Simulation summary

* Ag3InSn2 in Cmcm: r2SCAN optical reflectivity R at 450 nm 74 %, optical reflectivity R at 550 nm 76 %, optical reflectivity R at 633 nm 77 %, optical reflectivity R at 650 nm 78 %
* ordered AuAl0.5Ga0.5O2 in R-3m: r2SCAN+D3(BJ)-ATM volume 11.5 Å^3/atom
* CuTh2(PO4)3 in C2/c: r2SCAN B 111 GPa
* Y2NiPd3Ga4 in P-4m2: r2SCAN yttrium electric field gradient (Vzz) 3.54 ×10²¹ V/m², EFG asymmetry (Y) 0.05, nickel electric field gradient (Vzz) -1.17 ×10²¹ V/m², EFG asymmetry (Ni) 0.00, unsigned quadrupole coupling constant (QCC) of Ni 4.60 MHz, Ni NQR frequency ν_NQR (highest line) 2.30 MHz
* wolframite-type gallium tantalate, N atom occupying an O lattice site, site 4g at 0.27 0.39 0.42, in the growth that favours it most: r2SCAN with HSE06 band edges defect formation enthalpy with the Fermi energy at midgap 2.19 eV
* AgCuSnTe3 in P21/m: r2SCAN+rVV10 DOS at the Fermi level (SOC included) 0.47 per eV per atom
* Sc4Ru5In in P4/mmm: r2SCAN shear modulus μ 67.2 GPa, Young modulus 176 GPa, Poisson's ratio 0.31, ρ_calc 8.13 g/cc, B 157 GPa, Ranganathan–Ostoja-Starzewski anisotropy index 0.07
* NaLiTlMgSbSe4 in P63mc: r2SCAN+rVV10 ρ_calc 5.15 g/cc, formation energy with respect to competing phases 26 meV per atom, E_coh 3.22 eV atom⁻¹
* orthorhombic perovskite potassium calcium fluoride: r2SCAN potassium electric field gradient (Vzz) -1.20 ×10²¹ V/m², EFG asymmetry (K) 0.17, unsigned quadrupole coupling constant (QCC) of K 1.75 MHz, K NQR frequency ν_NQR (highest line) 0.877 MHz, calcium electric field gradient (Vzz) 0.39 ×10²¹ V/m², EFG asymmetry (Ca) 0.59
* VMnGa5 in Cmmm: r2SCAN E_f -0.21 eV atom⁻¹
* Y3Rh4Ge4 in Immm: r2SCAN E_f -0.97 eV atom⁻¹
* La6GeAs2Te3 in C2/m: r2SCAN+rVV10 E_f -1.78 eV atom⁻¹
* TaS2/WSe2 monolayer: r2SCAN+rVV10 with HSE06 band edges (remark: this method failed a lab check: a barrier's change between two contacts, against spectra) ΦBn 1.91 eV, ΦBp -0.159 eV
* Bi3GaO6 in P21/c: r2SCAN B0 140 GPa
* glassy AlSiOxNy (Al:Si = 89:11, O:N = 50:50): r2SCAN+rVV10 (remark: a learned potential made the glass) density d 3.10 g/cc
* Sc2CuIn in Fm-3m: r2SCAN E_f -0.37 eV atom⁻¹
* CdIn4P4Se in R3m, vacant P site, site 3a at 0 0 0.05, in the growth that favours it most: r2SCAN+rVV10 with HSE06 band edges (remark: further charges may be stable) defect formation enthalpy with the Fermi energy at midgap 1.58 eV
* Cu6SnWSe8 in F-43m: r2SCAN isotropic average of the electronic dielectric tensor 9.23
* Y4Zr3O12 in P-1, Co atom occupying a Zr lattice site, site 1a at 0 0 0, in the growth that favours it most: r2SCAN with HSE06 band edges defect formation energy ΔHD,q (q = 0, EF = EV) 1.77 eV, defect formation energy ΔHD,q (q = -1, EF = EV) 3.81 eV, defect formation energy ΔHD,q (q = -2, EF = EV) 6.95 eV
* BaHo2NiO5 in Immm: r2SCAN+U (remark: 4f levels left out) energy above the convex hull 9 meV per atom, ρ_calc 8.28 g/cc, total moment (4f moments not included) 0.00 μB per formula unit
* AgICl in C2/m: r2SCAN+rVV10 interband contribution to ε2 at 0.5 eV 20, interband contribution to ε2 at 0.75 eV 22, interband contribution to ε2 at 1 eV 15, interband contribution to ε2 at 1.25 eV 19, interband contribution to ε2 at 1.5 eV 21, interband contribution to ε2 at 2 eV 2.9
* InSbSe2 in R-3m, (10-14)-oriented surface, InSbSe2-terminated, with InSbSe2 beneath: r2SCAN+rVV10 mean of the two principal surface stresses (tension positive) 0.1 N/m
* LaAlO3/YGaO3 heterojunction (substrate: LaAlO3(001)): a dielectric-dependent hybrid+SOC (remark: this method failed a lab check: barrier for electrons) CBO (YGaO3 − LaAlO3) 0.637 eV
* Ce3Ag4Sn4 in Immm: r2SCAN maximum local spin magnetic moment μ_spin within a sphere 1.07 Bohr magnetons